DFT results

molybdenum sulfoselenide (MoSeS) (space group #187) / HSE06+D3 / ΔE_f -0.8 eV/atom
HfSi₂O₆ (space group #21), under 4 GPa pressure / HSE06@PBE / calculated band gap 6.7 eV
magnesium monoxide (MgO), [001], [110] shear strain component = +4.5% / CHGNet 0.3.0 (machine-learned potential) / strain energy 5.318 meV/atom / tangential stress 3.953 GPa
antifluorite sodium monosulfide (space group #225) / GW (G0W0@PBE) / calculated direct band gap 4.226 eV